DFT results

formula; symmetry; method; result
rhombohedral RuCuSr2O6; R-3, No. 148; r²SCAN; total magnetic moment per atom 0.00 μB per atom
rhombohedral AuLaO2; R-3m, No. 166; r²SCAN; enthalpy of formation -2.38 eV atom⁻¹